{"compound": "Mg-Pt-Zn-Ga compound MgPt₂Zn₂Ga₂", "space_group": "R-3m, No. 166", "method": "DFT (PBEsol)", "C33 [GPa]": 199.8, "C44 [GPa]": 24.86, "Poisson's ratio νH in the Hill approximation": 0.358, "longitudinal wave speed cL in a polycrystal [km/s]": 4.153, "vt (polycrystal) [km/s]": 1.954, "Debye characteristic temperature from elastic data [K]": 261.5}
{"compound": "AgPbICl2", "space_group": "P21/m", "method": "r2SCAN+rVV10", "energy above the convex hull [meV/atom]": 53, "cohesive energy of the solid [eV atom⁻¹]": 3.00, "crystal density [g/cm^3]": 5.85, "SOC-corrected formation energy [eV atom⁻¹]": -0.869}
{"compound": "hafnium indium tin carbide Hf₄InSnC₂", "space_group": "P-6m2, No. 187", "method": "r2SCAN meta-GGA", "ħω_p (intraband, unscreened) [eV]": 4.21, "lowest principal unscreened plasma frequency [eV]": 2.82, "first (lowest) plasmon energy [eV]": 15.65, "fraction of incident sunlight absorbed by an opaque specimen [%]": 46, "luminous transmittance T_lum for a 10 nm thin film [%]": 29, "spectral width of the hyperbolic regime [eV]": 0.00}
{"compound": "Ti₂CSi MAX phase", "method": "HISS", "remark": "doubtful", "near-Fermi-level density of states (DOS, window half-width ≈ 0.2 eV) [states/eV per atom]": 0.271}
{"compound": "lanthanum silver iron oxide La₃AgFe₄O₁₂", "space_group": "Pm, No. 6", "method": "r2SCAN+U", "heat of formation [eV atom⁻¹]": -2.3}
{"compound": "KCNSe(0 1 0) surface", "space_group": "P2₁/c, No. 14", "system": "7.5 Å thick", "method": "HSE06 hybrid DFT", "average nearest-neighbour interatomic distance [angstrom]": 1.740, "separation of the film's two opposite outermost atomic planes [angstrom]": 7.090, "smallest interatomic separation [angstrom]": 1.165}
{"compound": "Cu3VTe3S", "space_group": "R3m", "system": "N on S's site, in the growth that favours it most", "method": "r2SCAN with HSE06 band edges", "defect formation energy E^f for a mid-gap Fermi level [eV]": 1.66}
{"compound": "TaWMo₂Ge₄Si₄", "space_group": "Imm2, No. 44", "method": "BLYP", "remark": "doubtful: it includes the strain energy of another functional's geometry", "heat of formation [eV atom⁻¹]": 0.1}
{"compound": "strontium vanadium tungsten oxide Sr₂VWO₆", "space_group": "Fm-3m, No. 225", "method": "r2SCAN+U shifted to the HSE06 gap", "direct optical absorption coefficient α at λ = 589 nm [per μm]": 56, "photovoltaic efficiency limit of a 0.5 μm film from direct optical transitions [%]": 16.3}
{"compound": "Gd-Fe-Al compound GdFeAl₄", "space_group": "P2₁/m, No. 11", "system": "(0 1 1) slab", "method": "r2SCAN meta-GGA", "surface energy γ [J/m^2]": 1.5}
{"compound": "Ni-Ga-Sn compound NiGaSn", "space_group": "F-43m, No. 216", "method": "r2SCAN meta-GGA", "intraband plasma frequency [eV]": 7.42, "RMS Fermi velocity [×10⁵ m/s]": 10.8, "electrical resistivity times electron MFP [×10⁻¹⁶ Ω m²]": 9.81}
{"compound": "Sc-Zr-Ni compound Sc₂Zr₃Ni₄", "space_group": "P2₁/c, No. 14", "method": "r2SCAN meta-GGA", "intraband plasma frequency [eV]": 1.91, "RMS Fermi velocity [×10⁵ m/s]": 1.78, "electrical resistivity times electron MFP [×10⁻¹⁶ Ω m²]": 25.7, "minimum plasma frequency [eV]": 1.59, "plasma frequency along the direction where it is highest [eV]": 2.09, "ρλ product along the best axis [×10⁻¹⁶ Ω m²]": 21.3}
{"compound": "TaVCo2", "space_group": "P4/mmm", "method": "r2SCAN meta-GGA", "V–Co nearest-neighbor distance [angstrom]": 2.54, "Ta–Co nearest-neighbor distance [angstrom]": 2.63}
{"compound": "thulium ruthenium boride TmRuB₂", "space_group": "Pnma, No. 62", "method": "r2SCAN meta-GGA", "Fermi-level DOS projected onto Tm 5d orbitals (per eV per Tm atom)": 0.39, "Fermi-level DOS projected onto Ru 4d orbitals (per eV per Ru atom)": 1.22, "Fermi-level DOS projected onto B 2p orbitals (per eV per B atom)": 0.30}
{"compound": "Hf₈C₃N₄", "space_group": "C2/m, No. 12", "method": "r2SCAN meta-GGA", "5d-projected electron count per Hf site in the occupied bands": 2.6, "occupied Hf 5d band center relative to the Fermi level [eV]": -4.01, "2p-projected electron count per C site in the occupied bands": 3.4, "occupied C 2p band center relative to the Fermi level [eV]": -3.89, "2p-projected electron count per N site in the occupied bands": 4.1, "occupied N 2p band center relative to the Fermi level [eV]": -5.58}
{"compound": "sodium thorium arsenide Na₂ThAs₂", "space_group": "P-3m1, No. 164", "system": "+2.4% biaxial strain in (11-20), no Poisson relaxation", "method": "PET-OMat-S (machine-learned potential)", "lowest Γ-point phonon frequency excluding acoustic modes (imaginary reported as negative) [cm-1]": 89.51}